We ran r2SCAN on Lu3Sc3Al2N (space group Fmm2) and found that its unit cell volume is 746.7 Å³ and its number of atoms in the cell is 36.
We ran Stillinger-Weber (force field) on zinc-blende CdSe and found that its unit cell volume is 221.4 Å³, its number of formula units Z is 4 and its volume per atom is 27.68 Å³.
When AlGeSe (space group P-3m1) is calculated with r2SCAN+rVV10, the unit cell volume (Z = 2) is 145.0 Å³.
When Hg3Zn3SeS3Te2 (space group Cm) is calculated with PET-OMat-S (machine-learned potential), the unit cell volume (24 atoms) is 651.8 Å³.
When Fe2NiGa (space group F-43m) is calculated with r2SCAN, the unit cell volume is 187.4 Å³, the number of formula units Z is 4 and the volume per atom is 11.71 Å³.
When Ag2Al2SSe3 (space group C2) is calculated with MACE-MPA-0 (machine-learned potential), the unit cell volume is 391.8 Å³ and the number of formula units Z is 2.
When ordered W0.0625Mo0.9375 (space group Pm-3m) is calculated with EAM (force field), the unit cell volume is 250.5 Å³, the number of atoms in the cell is 16 and the volume per atom is 15.66 Å³.
When Cd3Hg2Se5 (space group R3m) is calculated with optB88-vdW, the unit cell volume (hexagonal axes, 30 atoms) is 914.0 Å³ and the volume per atom is 30.47 Å³.
We ran r2SCAN+rVV10 on FrGdGeS4 (space group P212121) and found that its unit cell volume (28 atoms) is 783.4 Å³.
When orthorhombic ZnSnN2 (space group Pna21) is calculated with r2SCAN, the unit cell volume is 215.8 Å³ and the number of formula units Z is 4.
When BaIrRhGa5 (space group C2/m) is calculated with PBEsol, the unit cell volume (Z = 4) is 613.9 Å³ and the volume per atom is 19.18 Å³.
When LaAg2Al2 (space group Fmmm) is calculated with PBEsol, the unit cell volume is 418.9 Å³ and the number of atoms in the cell is 20.
When NaAlSTe (space group I212121) is calculated with r2SCAN, the unit cell volume is 436.2 Å³ and the number of formula units Z is 4.
We ran PBE on La2LuYO6 (space group P21/c) and found that its unit cell volume is 304.0 Å³ and its number of formula units Z is 2.
When MnVCo6Al4 (space group I4/mmm) is calculated with PBEsol, the unit cell volume is 271.8 Å³, the number of formula units Z is 2 and the volume per atom is 11.33 Å³.
We ran r2SCAN on LiAgGe2Te3 (space group Cm) and found that its unit cell volume (14 atoms) is 367.9 Å³.
We ran r2SCAN+D3(BJ)-ATM on Zn3MoO6 (space group R3) and found that its unit cell volume (hexagonal axes, 30 atoms) is 320.4 Å³ and its volume per atom is 10.68 Å³.
When ZrTaO4 (space group I41md) is calculated with SevenNet-0 (machine-learned potential), the unit cell volume (Z = 4) is 305.0 Å³ and the volume per atom is 12.71 Å³.
When Mg2Pt3Si (space group R-3m) is calculated with PET-OMAD-S (machine-learned potential), the unit cell volume (hexagonal axes, 18 atoms) is 285.8 Å³.
We ran r2SCAN on Na5BiO5 (space group C2/m) and found that its unit cell volume is 302.1 Å³ and its number of atoms in the cell is 22.
We ran PBE on InAl2As3 (space group P3m1) and found that its unit cell volume (Z = 1) is 152.4 Å³.
When B20 CoSi (space group P213) is calculated with PBEsol, the unit cell volume (8 atoms) is 84.21 Å³.
We ran HSE06 on Pb4SiGe5 (space group Cm) and found that its unit cell volume is 580.7 Å³ and its number of formula units Z is 2.
When Ni3Fe (space group R-3m) is calculated with PBE, the unit cell volume (hexagonal axes, 12 atoms) is 133.2 Å³ and the volume per atom is 11.10 Å³.